{"compound": "SrPtO3", "space_group": "P6322", "system": "on the lattice of CaPtO3", "method": "M06-HF", "computed smallest direct gap [eV]": 11.16}